crystal  space group  case  theory  ΔH$_f$ [eV per atom]
AlIr$_2$Mg  Fm$\bar{3}$m, no. 225  non-spin-polarized  r2SCAN  -0.77